Calculated properties

At the r²SCAN+rVV10 level, the Nb5Te4(110) [I4/m]/TiN(100) [Fm-3m] interface shows a separation work of 0.764 J/m^2, a minimum interfacial distance of 2.91 Å and a Φ(Nb5Te4) − Φ(TiN) of 1.07 eV.

According to r²SCAN+rVV10, the CuBS2(101) [I-42d]/SrO(100) [Fm-3m] interface has a separation work of 0.923 J/m^2, a minimum interfacial distance of 1.90 Å and a dipole potential step across the interface of 2.03 eV.

According to r²SCAN+rVV10, the ThRh3(100) [Pm-3m]/Nd2O2Se(01-11) [P-3m1] interface (remark: this method failed a lab check: work of separation) has a separation work of 1.83 J/m^2.

At the r²SCAN+rVV10 level, P63/mmc Zr(10-10) on P21/c HfO2(10-1) (remark: this method failed a lab check: work of separation) shows a separation work of 2.80 J/m^2.

At the r²SCAN+rVV10 level, the NiAl(110) [Pm-3m]/YN(100) [Fm-3m] interface (remark: this method failed a lab check: work of separation) shows a separation work of 1.29 J/m^2.

At the r²SCAN+rVV10 level, Al3Sc(111) on V2O5(001) (shcherbinaite structure) (remark: the interface didn't stay intact; this method failed its lab check) shows an ideal work of separation (W_sep) of 2.58 J/m^2, a min(W_sep, 2γ_metal) of 2.58 J/m^2 and an angle of contact of 44 degrees.

At the r²SCAN+rVV10 level, the MoSe2(0001) [P63/mmc]/Ba3V2O8(0001) [R-3m] interface shows a separation work of 0.331 J/m^2, a minimum interfacial distance of 3.58 Å and a dipole potential step across the interface of 0.447 eV.

According to r²SCAN+rVV10, the TaC(100) [Fm-3m]/ZnS(110) [F-43m] interface (remark: this method failed a lab check: work of separation) has a separation work of 0.719 J/m^2.